Calculated properties

KSbCl4 (space group C2/m) was studied in rev-vdW-DF2, where its unit cell volume (Z = 2) equals 356.0 Å³.

TiNi5P (space group P4/mmm) was studied in HISS, where its unit cell volume equals 78.97 Å³, its number of formula units Z equals 1 and its volume per atom equals 11.28 Å³.

Zr2HfNbSi4Bi4 (space group I4mm) was studied in DFT (r2SCAN), where its unit cell volume (24 atoms) equals 502.8 Å³.

Within DFT (r2SCAN), HgGaAlTe2Se2 (space group C2) is found to have a unit-cell volume (14 atoms) of 414.2 Å³.

Within SevenNet-l3i5 (machine-learned potential), VNbO4 (space group P21) is found to have a volume of the unit cell (12 atoms) of 129.8 Å³.

Sn2Te3 (space group R-3m) was studied in DFT (r2SCAN), where its unit-cell volume (hexagonal axes, 15 atoms) equals 491.7 Å³ and its volume per atom equals 32.78 Å³.

TiIrP (space group F-43m) was studied in r²SCAN+rVV10, where its unit cell volume equals 190.8 Å³ and its number of formula units Z equals 4.

Within DFT (r2SCAN), Sr2LuFeO6 (space group Fm-3m) is found to have a unit cell volume (40 atoms) of 507.4 Å³.

TbRhPtGe (space group Pna21) was studied in DFT-PBE, where its volume of the unit cell (16 atoms) equals 290.2 Å³.

NaLa4Rh6Ga6 (space group Im-3m) was studied in DFT (r2SCAN), where its unit cell volume equals 695.0 Å³ and its number of atoms in the cell equals 34.

HgZnCdSe3 (space group Cc) was studied in DFT (LDA), where its volume of the conventional unit cell (24 atoms) equals 627.0 Å³.

CuAsO3 (space group R-3) was studied in DFT (r2SCAN), where its cell volume (hexagonal axes, Z = 6) equals 315.6 Å³.